Computed values

At the r2SCAN level, orthorhombic Ca12MgPd5 in Immm shows a formation energy relative to the convex hull of 48 meV/atom, a cohesion energy of 3.05 eV per atom, a Fermi-level density of states of 0.66 per eV per atom, a Sommerfeld parameter γ from the bare DOS at EF of 28.1 mJ/(mol K²) and a ρ of 3.23 g/cm^3.

According to r2SCAN, harmonic, Sc4Rh3Ir in Im-3m has an edge wavenumber ratio ν_high/ν_low for the first gap in the r2SCAN lattice vibration spectrum (1 in the absence of a gap) of 1, a zero-point energy (r2SCAN) of 33.3 meV/atom and a S_vib(298 K, r2SCAN) of 250.4 J/(mol K).

At the r2SCAN level, trigonal K2PtC2 in P-3m1 shows an isochoric molar heat capacity at 50 K of 41.5 J/(mol K), an isochoric molar heat capacity at 100 K of 69.0 J/(mol K), an isochoric molar heat capacity at 200 K of 92.5 J/(mol K), an isochoric molar heat capacity at 298 K of 103.0 J/(mol K), an isochoric molar heat capacity at 600 K of 114.5 J/(mol K) and an isochoric molar heat capacity at 1000 K of 119.5 J/(mol K).

At the r2SCAN level, orthorhombic YAg6Sn6 in Immm shows a formation energy relative to the convex hull of 104 meV/atom, a cohesion energy of 3.20 eV per atom, a Fermi-level density of states of 0.30 per eV per atom, a Sommerfeld parameter γ from the bare DOS at EF of 9.1 mJ/(mol K²), a ρ of 8.39 g/cm^3 and a formation enthalpy with spin-orbit coupling of -0.048 eV per atom.